Calculations on a Mo5Si3(101) [I4/mcm]/ScAl3N4(010) [Cm] [wurtzite (11-20)] stack with r²SCAN+rVV10 with HSE06 band edges (remark: this method failed a lab check: a barrier's change between two metals on one substrate) yield an electron barrier of 2.09 eV and a hole barrier of 2.95 eV. Calculations on a-Sc0.9Lu0.1O1.5/1L WS2 with r²SCAN with hybrid band edges (remark: a learned potential made the glass; this method failed its lab check) yield an electron barrier of 2.48 eV and a hole barrier of 1.322 eV. With r²SCAN+rVV10 with HSE06 band edges, we obtain for a Ni(100) [Fm-3m]/HfO2(100) [P4_2/nmc] stack, fit 3 (remark: this method failed a lab check: a barrier's change between two metals on one substrate) an electron barrier of 2.50 eV and a hole barrier of 3.80 eV. Experimentally, Ni on HfO2 has a Schottky barrier for electrons of 3.4 eV (ALD film on (100) Si, internal photoemission). Calculations on an YSi(010) [Cmcm]/TaRuSb(110) [F-43m] stack with r²SCAN+rVV10 with HSE06 band edges (remark: this method failed a lab check: a barrier's change between two metals on one substrate) yield an electron barrier of 0.789 eV and a hole barrier of 0.458 eV. With r²SCAN+rVV10 with HSE06 band edges, we obtain for a NbIr3(111) [Pm-3m]/AlF3(0001) [R-3c] stack (remark: this method failed a lab check: a barrier's change between two metals on one substrate) an electron barrier of 3.78 eV and a hole barrier of 6.97 eV. Calculations on monolayer PtS2 on PtTe2 with r²SCAN+rVV10 with HSE06 band edges (remark: this method failed a lab check: a barrier's change between two contacts, against spectra) yield an electron barrier of 0.516 eV and a hole barrier of 2.13 eV. Calculations on a Ni(100) [Fm-3m]/Si3Ge(110) [P-4m2] [diamond structure (100)] stack with r²SCAN+rVV10 with HSE06 band edges (remark: this method failed a lab check: a barrier's change between two metals on one substrate) yield an electron barrier of 0.50 eV and a hole barrier of 0.33 eV. With r²SCAN+rVV10 with HSE06 band edges, we obtain for an AuSn4(010) [Ccce]/CdS(10-10) [P6_3mc] stack (remark: this method failed a lab check: a barrier's change between two metals on one substrate) an electron barrier of 0.183 eV and a hole barrier of 2.01 eV. With r²SCAN+rVV10 with HSE06 band edges, we obtain for the interface between Ti(0001) and CaO(110) an electron barrier of 1.08 eV. With r²SCAN+rVV10 with HSE06 band edges, we obtain for P63/mmc Pt2B(0001) on I-42m Cu2HgGeS4(110) (remark: this method failed a lab check: a barrier's change between two metals on one substrate) an electron barrier of 0.63 eV and a hole barrier of 0.45 eV. Calculations on a Pt(111) [Fm-3m]/InGaAs2(100) [P-4m2] [zincblende (110)] stack, fit 4 with r²SCAN+rVV10 with HSE06 band edges (remark: this method failed a lab check: a barrier's change between two metals on one substrate) yield an electron barrier of -0.280 eV and a hole barrier of 0.839 eV. With r²SCAN with HSE06 band edges, we obtain for AlN(10-10) contacted by VAu2 (remark: this method failed its lab check) an electron barrier of 2.65 eV and a hole barrier of 2.96 eV. Calculations on a SrHg(100) [Pm-3m]/Ba2NF(10-14) [R-3m] stack with r²SCAN+rVV10 with HSE06 band edges (remark: this method failed a lab check: a barrier's change between two metals on one substrate) yield an electron barrier of 0.779 eV and a hole barrier of 1.06 eV. With r²SCAN+rVV10 with HSE06 band edges, we obtain for a LaRh(010) [Cmcm]/PtP2(100) [Pa-3] stack (remark: this method failed a lab check: a barrier's change between two metals on one substrate) an electron barrier of 1.14 eV and a hole barrier of 0.62 eV. With r²SCAN+rVV10 with HSE06 band edges, we obtain for a HgIn(11-20) [R-3m]/SrS(100) [Fm-3m] stack (remark: this method failed a lab check: a barrier's change between two metals on one substrate) an electron barrier of 0.919 eV and a hole barrier of 2.50 eV. Calculations on a ScSb(100) [Fm-3m]/Er2O2Se(01-11) [P-3m1] stack with r²SCAN+rVV10 with HSE06 band edges (remark: this method failed a lab check: a barrier's change between two metals on one substrate; 4f levels left out) yield an electron barrier of 1.47 eV and a hole barrier of 1.50 eV. With HSE06, we obtain for Pt(110)/β-Ga2O3(100) interface with Sn on the Ga site (1.89×10¹⁴ per cm²) (remark: a lone dopant may differ; an idealized interface; the same calculation in r2SCAN failed its lab check on Si and Ge) an electron barrier of 0.94 eV and a hole barrier of 3.25 eV. With r²SCAN+rVV10 with HSE06 band edges, we obtain for a LaBi(100) [Fm-3m]/Ba2ZnN2(001) [I4/mmm] stack (remark: this method failed a lab check: a barrier's change between two metals on one substrate) an electron barrier of 0.846 eV and a hole barrier of 0.338 eV. With r²SCAN+rVV10 with HSE06 band edges, we obtain for a NbAs(001) [I4_1md]/CuBSe2(110) [I-42d] stack (remark: this method failed a lab check: a barrier's change between two metals on one substrate) an electron barrier of 1.42 eV and a hole barrier of 0.93 eV. With r²SCAN+rVV10 with HSE06 band edges, we obtain for a Co(100) [Fm-3m]/InF3(10-14) [R-3c] stack, fit 2 (remark: this method failed a lab check: a barrier's change between two metals on one substrate) an electron barrier of 1.52 eV and a hole barrier of 4.92 eV. Calculations on 3C-SiC(110) contacted by TiPt3 with r²SCAN with HSE06 band edges (remark: this method failed its lab check) yield an electron barrier of 0.54 eV and a hole barrier of 1.68 eV. With r²SCAN+rVV10 with HSE06 band edges, we obtain for an Ir(111) [Fm-3m]/BaS3(100) [P-42_1m] stack (remark: this method failed a lab check: a barrier's change between two metals on one substrate) an electron barrier of 1.19 eV and a hole barrier of 1.26 eV. With r²SCAN+rVV10 with HSE06 band edges, we obtain for the interface between Pd(001) and Li2SiO3(100) an electron barrier of 3.64 eV. Calculations on a NbIr3(100) [Pm-3m]/RbLaS2(10-14) [R-3m] stack with r²SCAN+rVV10 with HSE06 band edges (remark: this method failed a lab check: a barrier's change between two metals on one substrate) yield an electron barrier of 0.553 eV and a hole barrier of 2.87 eV. Calculations on β-Ga2O3(010) contacted by NiAs2 with r²SCAN with HSE06 band edges (remark: this method failed its lab check) yield an electron barrier of 1.13 eV and a hole barrier of 3.06 eV. With r²SCAN with HSE06 band edges, we obtain for c-BN(110) contacted by Ti2Pd (remark: this method failed its lab check) an electron barrier of 3.20 eV and a hole barrier of 2.59 eV. With r²SCAN+rVV10 with HSE06 band edges, we obtain for a Ti2AlN(0001) [P6_3/mmc]/InAs(111)A [F-43m] stack (remark: this method failed a lab check: a barrier's change between two metals on one substrate) an electron barrier of -0.02 eV and a hole barrier of 0.31 eV. With r²SCAN+rVV10 with HSE06 band edges, we obtain for Pnma IrSi(101) on I4/mmm Ba2SnO4(001) (remark: this method failed a lab check: a barrier's change between two metals on one substrate) an electron barrier of 0.573 eV and a hole barrier of 3.85 eV. With r²SCAN+rVV10 with HSE06 band edges, we obtain for the interface between Ag(001) and KCl(001) an electron barrier of 2.59 eV. With r²SCAN+rVV10 with HSE06 band edges, we obtain for an In(001) [I4/mmm]/Ba3TiS5(001) [I4/mcm] stack (remark: this method failed a lab check: a barrier's change between two metals on one substrate) an electron barrier of 0.665 eV and a hole barrier of 1.54 eV. Calculations on a-Nb0.7Pr0.3O1.6N0.4/GaN with r²SCAN with hybrid band edges (remark: a learned potential made the glass; this method failed a lab check: barrier for electrons; 4f levels left out) yield an electron barrier of 0.724 eV. Calculations on a B13C2(01-12) [R-3m]/Ag2O3(010) [Fdd2] stack with r²SCAN+rVV10 with HSE06 band edges (remark: this method failed a lab check: a barrier's change between two metals on one substrate) yield an electron barrier of 0.244 eV and a hole barrier of 1.46 eV.